Computed values

rhombohedral magnesium bromide (R-3m) | PBEsol+D3(BJ) | unit-cell volume (hexagonal axes, Z = 3): 224.1 Å³
delta-tungsten mononitride | SevenNet-l3i5 (machine-learned potential) | unit-cell volume (2 atoms): 20.79 Å³
tetragonal Li1 Mg1 N1 (P4_2/mmc) | PBEsol | unit-cell volume (Z = 2): 68.85 Å³ | volume per atom: 11.47 Å³
tetragonal Ag2 Ce1 O2 Se2 U1 (P4mm) | r²SCAN | unit-cell volume: 154.3 Å³ | number of atoms in the cell: 8